| compound | space group | method | remark | result |
|---|---|---|---|---|
| TlPbCl3 | Cmcm | r2SCAN+rVV10 | - | magnetic moment 0.00 μB per formula unit |
| FrCsSe$_2$ | R3m | r2SCAN | - | magnetic moment per formula unit 0.00 μB |
| Bi3SbS6 | R3 | r2SCAN+rVV10 | - | magnetic moment 0.00 μB per formula unit |
| PrMgGa | P-62m | r2SCAN | 4f moments left out | total magnetic moment per formula unit 0.00 μB |
| In$_6$ReO$_{12}$ | R$\bar{3}$ | HSE06 | - | magnetic moment 0.00 μB per formula unit |
| Hf$_3$TiO$_8$ | I$\bar{4}$2m | r2SCAN | - | net moment 0.00 μB/formula unit |
| NiAg | P$\bar{6}$m2 | PBEsol | doubtful | magnetic moment per formula unit 0.24 μB |
| FeTaO$_4$ (iron(III) tantalate) | F222 | PBEsol | - | total spin moment per formula unit 0.00 μB |
| ZrBeB | P6$_3$/mmc | r2SCAN | - | magnetic moment per formula unit 0.00 μB |
| TaMoCo$_3$Cu | R3m | AM05 | doubtful: the result may owe much to the strain of another method's geometry; another spin order may be lower | net moment per formula unit 2.91 μB |
| WRe$_2$Te$_4$ | P$\bar{1}$ | r2SCAN+rVV10 | - | magnetic moment 0.00 μB/formula unit |
| I2O5 | Pc | r2SCAN+D4 | - | total spin moment 0.00 μB/formula unit |
| EuRu2Si2 | I4/mmm | PBEsol+SOC | - | total spin moment 6.77 μB per formula unit |
| CaCo$_2$B$_2$N | I4/mmm | r2SCAN | other calculations of this phase find no net moment | net moment per formula unit 0.98 μB |
| TlIn$_3$Te$_6$ | Cm | r2SCAN | - | magnetic moment per formula unit 0.00 μB |
| MnTe (manganese telluride) | Fm$\bar{3}$m | PBEsol | other calculations of this phase find no net moment | magnetic moment 4.11 μB/formula unit |